| Crystal | Space group | System | Theory | Remark | Result |
|---|---|---|---|---|---|
| Bi₂Sr₂O₂Te₃ | C2/m | holes | r²SCAN + SOC | The undoped crystal's own electrons and holes change the coefficient by 10 μV/K or more up to 10¹⁹ per cm³ at 900 K, and the second set's often at heavier doping and lower temperature too. Those values hang on the gap, and on giving electrons and holes the same relaxation time. r2SCAN usually makes a gap too narrow. HSE06 gives these bands a gap of 0.84 eV | peak τ-scaled power factor σS²/τ at 600 K 29 ×10¹⁰ W/(m K² s); peak τ-scaled power factor σS²/τ at 900 K 47 ×10¹⁰ W/(m K² s) |
| InY₄Te₃ | Cmmm | - | r²SCAN+rVV10 | - | Vzz at the In nucleus 3.79 ×10²¹ V/m²; EFG asymmetry (In) 0.17; In quadrupolar coupling constant CQ (absolute value) 70.7 MHz; highest In NQR frequency 11.8 MHz |
| Ga₃Ag₂Ca₂ | C2/m | - | r²SCAN | - | real part of the relative permittivity at 633 nm -8.9; ε2 at 633 nm 19 |
| VCoCa₂O₆ | P2₁/m | - | r²SCAN+U | - | electron effective mass along [010] 2.6 m_0; effective mass of electrons in the [101] direction 2.7 m_0; effective mass of electrons in the [101̄] direction 5.6 m_0 |
| barium disulfide | C2/c | - | r²SCAN and r²SCAN+rVV10 | - | static relative permittivity 9 |
| amorphous Sc₂O₃ | - | Alᵢ defect, mean over sites, Fermi level at the valence band's top, against fcc Al | r²SCAN | the same calculation in HSE06 failed its lab check; a learned potential made the glass | formation energy in charge state +3 -9.44 eV; formation energy in charge state +2 -5.68 eV; formation energy in charge state +1 -2.41 eV |
| InZn₂Sc | P4/mmm | - | r²SCAN | - | incompressibility 80 GPa |
| ZrTeS₂ | Pm | +2% biaxial strain in the (001) plane | rev-vdW-DF2 | - | density of states N(E) averaged over approximately EF ± 0.2 eV 0.180 states/eV per atom; E_strained − E_unstrained 6.201 meV per atom; mean biaxial stress (tension positive) 1.812 GPa |
| TiNiSi-type CoMnSi | - | - | r²SCAN | - | ρλ along the worst axis 35.0 ×10⁻¹⁶ Ω m²; spin polarisation of the current 88 % |
| PdRh₄Zr₅ | P4/mmm | - | r²SCAN | - | nearest-neighbour Zr–Rh distance 2.82 Å; nearest-neighbour Zr–Pd distance 2.90 Å |
| TiB on InP(001) | - | - | r²SCAN with HSE06 band edges | this method failed its lab check | electron Schottky barrier 0.55 eV; hole Schottky barrier 0.78 eV |
| U₃MnK₂O₁₁ | R3̄c | - | r²SCAN+U | - | magnitude of the spin contribution to the manganese magnetic moment in the presence of SOC 4.28 μB; net spin moment with SOC 4.99 μB per formula unit |